SrIrAl2 in R-3m, #166 by r2SCAN meta-GGA → E_above_hull 26 meV/atom, crystal binding energy relative to isolated atoms 4.72 eV atom⁻¹, N(E_F) 0.32 per eV per atom, unenhanced Sommerfeld coefficient γ 2.96 mJ/(mol K²), calculated density 6.14 g cm⁻³, E_form (SOC) -0.689 eV atom⁻¹
Ca16Fe5Ti11O47 in P1, #1 by r2SCAN+U → E_above_hull 28 meV/atom, N(E_F) 0.05 per eV per atom, unenhanced Sommerfeld coefficient γ 10.3 mJ/(mol K²), calculated density 4.09 g cm⁻³